DFT results

CuHgO2 in C2/m, #12, start: HSE06 by G₀W₀@HSE06 => QP energy gap Eg from HSE06-based G0W0 2.70 eV, minimum direct quasiparticle gap within a single spin channel (G_0W_0, HSE06 starting point) 2.73 eV, spin splitting of the conduction band edge (HSE06+G0W0) 0.00 eV, valence band edge spin splitting (HSE06+G0W0) 0.00 eV